First-principles data

At the TASK level, PbCaBa (P4/nmm) shows an electron band mass of 0.29 m_0.

According to r²SCAN, AuRhY2C (P4/mmm) has a ħω_p of 3.83 eV, a Fermi-surface rms average of v_F of 6.44 ×10⁵ m/s, a product of electrical resistivity ρ and carrier mean free path λ of 22.2 ×10⁻¹⁶ Ω m², a minimum plasma frequency of 3.60 eV, a largest intraband plasma frequency of 3.94 eV and a best-axis ρλ of 21.8 ×10⁻¹⁶ Ω m².

According to r2SCAN with HSE06 band edges, a S vacancy in Al2Ag2Se3S (C2) has a ZPL (h⁺ capture at q = -1) of 2.23 eV, a d_FC (hole capture, initial charge state -1) of 0.34 eV, an avg. phonon energy (h⁺ capture at q = -1) of 24 meV, a Huang–Rhys factor (lower bound) for hole capture in the -1 charge state of 14.3, a ΔE_b (classical, nonradiative hole capture, q = -1) of 2.62 eV and an emission maximum assuming radiative hole capture by a center of charge -1 of 1.89 eV.

At the r2SCAN+rVV10 level, C4H12AlN (P21/c) shows a m_h* (⊥ ab plane) of 1.3 m_0 and a m_h* along a of 2.2 m_0.